hexagonal LuPdGa in P$\bar{6}$2m was studied in GGA-PBE, where its volume of the conventional unit cell equals 172.0 Å³ and its number of atoms in the cell equals 9.
Within r²SCAN, V6BiSb3 in R3m is found to have a unit cell volume (hexagonal axes, 30 atoms) of 540.7 Å³.
Within HSE, AgAu3In4O8 in R-3m is found to have a cell volume (hexagonal axes) of 708.7 Å³ and a number of atoms in the cell of 48.
Within r²SCAN, CsCl-type LaIn in Pm$\bar{3}$m is found to have a cell volume V of 61.98 Å³ and a number of atoms in the cell of 2.
rhombohedral LaHfN$_2$ in R$\bar{3}$m was studied in DFT-LDA, where its unit-cell volume (hexagonal axes) equals 163.9 Å³ and its number of atoms in the cell equals 12.
Within r²SCAN, AlB2PAs2 in Imm2 is found to have a unit cell volume (Z = 2) of 189.3 Å³.
tetragonal Ta$_2$WAu in P4$_2$/mmc was studied in r²SCAN, where its unit cell volume (8 atoms) equals 136.6 Å³.
Zr2MoHfSi4 in Pm was studied in r²SCAN, where its cell volume V equals 131.9 Å³, its number of atoms in the cell equals 8 and its volume per atom equals 16.48 Å³.
Within r²SCAN, tetragonal TiRh$_2$Pd in P4/mmm is found to have a unit-cell volume (4 atoms) of 56.89 Å³.
Within RPBE, halite (NaCl) is found to have a unit cell volume (Z = 4) of 199.1 Å³.
orthorhombic TiAl$_2$ in Immm was studied in r²SCAN, where its conventional cell volume equals 96.66 Å³, its number of atoms in the cell equals 6 and its volume per atom equals 16.11 Å³.
wurtzite GeC was studied in GGA-PBEsol, where its volume of the unit cell equals 47.48 Å³ and its number of atoms in the cell equals 4.
monoclinic C$_{11}$H$_{15}$CrN$_2$O$_{10}$ in C2/c was studied in r2SCAN+rVV10, where its unit cell volume (156 atoms) equals 1401 Å³ and its volume per atom equals 8.980 Å³.
Within r²SCAN, Zr9Ni11 in I4/m is found to have a unit cell volume (40 atoms) of 634.8 Å³.
Within r²SCAN, monoclinic Ni$_2$Ge$_3$O$_8$ in C2/m is found to have a volume of the conventional unit cell (Z = 2) of 264.2 Å³ and a volume per atom of 10.16 Å³.
Within HSE, tetragonal Mg$_2$GeSiN$_4$ in I$\bar{4}$ is found to have a volume of the unit cell of 177.1 Å³ and a number of formula units Z of 2.
orthorhombic Pd$_6$In$_3$Ti$_2$Ga in Cmmm was studied in SevenNet-l3i5 (machine-learned potential), where its unit cell volume equals 405.3 Å³ and its number of formula units Z equals 2.
Within HSE, tetragonal KLiCdS$_2$ in I$\bar{4}$m2 is found to have a unit cell volume (10 atoms) of 236.2 Å³ and a volume per atom of 23.62 Å³.
Ti2Al in P-62m was studied in SOGGA, where its unit cell volume (6 atoms) equals 97.44 Å³.
Within GGA-PBE, Ti2MnIr in P4/mmm is found to have a unit cell volume of 56.18 Å³ and a number of formula units Z of 1.
orthorhombic Ga$_2$InNSb$_2$ in Imm2 was studied in GGA-PBEsol, where its volume of the unit cell (12 atoms) equals 278.3 Å³.
cubic Cs$_2$RbWF$_6$ in Fm$\bar{3}$m was studied in r²SCAN, where its cell volume V (Z = 4) equals 827.2 Å³.
cubic V$_3$W in Fm$\bar{3}$m was studied in SOGGA, where its unit-cell volume equals 217.0 Å³ and its number of formula units Z equals 4.
orthorhombic Ti$_6$CrNi$_5$ in Cmmm was studied in HISS, where its cell volume V equals 320.3 Å³, its number of formula units Z equals 2 and its volume per atom equals 13.35 Å³.
trigonal Hf$_2$TiSnC$_4$ in P3m1 was studied in WC, where its volume of the unit cell (8 atoms) equals 119.4 Å³ and its volume per atom equals 14.92 Å³.
Within PET-OMAD-S (machine-learned potential), monoclinic Cu$_4$TiTeS$_3$ in Cm is found to have a cell volume (Z = 2) of 325.0 Å³ and a volume per atom of 18.05 Å³.
Within BLYP, RbBO2 in R-3c is found to have a volume of the unit cell (hexagonal axes) of 1280 Å³ and a number of formula units Z of 18.
Within r²SCAN, triclinic Pb$_4$S$_7$O in P1 is found to have a unit cell volume of 306.1 Å³ and a number of atoms in the cell of 12.
ZrZn2In in P4/mmm was studied in GGA-PBEsol, where its cell volume V (4 atoms) equals 70.79 Å³.
Within GGA-PBE, tetragonal ordered Rb$_{0.5}$K$_{0.5}$Bi$_2$ in I$\bar{4}$m2 is found to have a unit cell volume (12 atoms) of 458.5 Å³.
Within GGA-PBE, bct Sn in I4/mmm is found to have a unit cell volume (2 atoms) of 55.97 Å³ and a volume per atom of 27.98 Å³.
tetragonal Ti$_2$VSi$_2$ in P4/mbm was studied in r²SCAN, where its cell volume (Z = 2) equals 144.7 Å³.